Calculated properties

Formula, Space group, Functional, Result
SrTaSbO₆, P3̄1c, r2SCAN meta-GGA, elastic constant (C11) 237 GPa; elastic constant (C12) 118 GPa; elastic constant (C13) 53.9 GPa; elastic constant (C33) 99.6 GPa; elastic constant (C44) 39.1 GPa; elastic constant (C15) 15.7 GPa
HfSnO₄, Cmmm, strained cells' stresses (r2SCAN), "longitudinal modulus, as AMSET was given it 355 GPa"
CaNi₄Zn, P6̄m2, r2SCAN+SOC, magnetic anisotropy constant -0.18 MJ/m³; magnetic anisotropy energy -0.024 meV per magnetic atom; spin magnetisation 0.16 T
BiCoVO₅, P1̄, r2SCAN+U, formation energy -1.86 eV per atom